DFT results

Calculations on Y<sub>4</sub>N<sub>2</sub>SeS<sub>2</sub> (C2/m, no. 12) with r2SCAN yield a c<sub>V</sub>(298 K) of 0.371 kJ/(kg K).

Calculations on Pb<sub>6</sub>MoO<sub>6</sub>(BO<sub>3</sub>)<sub>2</sub> (Cmcm, no. 63) with r2SCAN+rVV10 yield a c<sub>V</sub>(298 K) of 0.258 kJ/(kg K).

With r2SCAN, we obtain for LaY<sub>7</sub>O<sub>12</sub> (C2/c, no. 15) a c<sub>V</sub>(298 K) of 0.427 kJ/(kg K).

With r2SCAN, we obtain for wurtzite beryllium sulfide a c<sub>V</sub>(298 K) of 0.879 kJ/(kg K).

With r2SCAN, we obtain for CuS2O7 (P-1) a c<sub>V</sub>(298 K) of 0.662 kJ/(kg K).

With r2SCAN+U, we obtain for Fe<sub>4</sub>O<sub>3</sub>F<sub>5</sub> (Cmcm, no. 63) a c<sub>V</sub>(298 K) of 0.665 kJ/(kg K).

With r2SCAN, we obtain for BaMg<sub>2</sub>S<sub>3</sub> (Immm, no. 71) a c<sub>V</sub>(298 K) of 0.485 kJ/(kg K).

Calculations on KGa(SeO<sub>4</sub>)<sub>2</sub> (C2/m, no. 12) with r2SCAN yield a c<sub>V</sub>(298 K) of 0.555 kJ/(kg K).

Calculations on Li<sub>2</sub>BeSiS<sub>4</sub> (I-4, no. 82) with r2SCAN yield a c<sub>V</sub>(298 K) of 0.894 kJ/(kg K).

With r2SCAN+rVV10, we obtain for Ca<sub>2</sub>MgSbAs (Cmc2<sub>1</sub>, no. 36) a c<sub>V</sub>(298 K) of 0.391 kJ/(kg K).

Calculations on La<sub>4</sub>N<sub>2</sub>S<sub>3</sub> (C2/c, no. 15) with r2SCAN yield a c<sub>V</sub>(298 K) of 0.297 kJ/(kg K).

Calculations on RbLaSe<sub>2</sub> (R-3m, no. 166) with r2SCAN+rVV10 yield a c<sub>V</sub>(298 K) of 0.255 kJ/(kg K).

With r2SCAN+U, we obtain for Cd2FeGeO4 (P1) a c<sub>V</sub>(298 K) of 0.396 kJ/(kg K).

With r2SCAN, we obtain for ordered CuIn<sub>0.5</sub>Al<sub>0.5</sub>Se<sub>0.5</sub>S<sub>1.5</sub> (P1, no. 1) a c<sub>V</sub>(298 K) of 0.406 kJ/(kg K).

With r2SCAN+U, we obtain for SnVO<sub>4</sub> (Cmmm, no. 65) a c<sub>V</sub>(298 K) of 0.469 kJ/(kg K).

Calculations on Ba<sub>2</sub>Sc<sub>2</sub>O<sub>5</sub> (P4/mmm, no. 123) with r2SCAN yield a c<sub>V</sub>(298 K) of 0.422 kJ/(kg K).

With r2SCAN+rVV10, we obtain for Zn(TFSI)2 (P2<sub>1</sub>/c, no. 14) a c<sub>V</sub>(298 K) of 0.768 kJ/(kg K).

Calculations on α-potassium gadolinium tungstate with r2SCAN yield a c<sub>V</sub>(298 K) of 0.328 kJ/(kg K).

With r2SCAN, we obtain for potassium dimolybdate (P-1, no. 2) a c<sub>V</sub>(298 K) of 0.551 kJ/(kg K).

With r2SCAN, we obtain for Cr2VS4 (Cm) a c<sub>V</sub>(298 K) of 0.542 kJ/(kg K).

With r2SCAN+rVV10, we obtain for SmSI-type hafnium nitride chloride a c<sub>V</sub>(298 K) of 0.263 kJ/(kg K).

With r2SCAN, we obtain for CaAs<sub>2</sub>O<sub>6</sub> (P-31m, no. 162) a c<sub>V</sub>(298 K) of 0.540 kJ/(kg K).

With r2SCAN+rVV10, we obtain for BaLaCuTe<sub>3</sub> (Pnma, no. 62) a c<sub>V</sub>(298 K) of 0.203 kJ/(kg K).

Calculations on CeHf<sub>3</sub>O<sub>8</sub> (P-1, no. 2) with r2SCAN yield a c<sub>V</sub>(298 K) of 0.290 kJ/(kg K).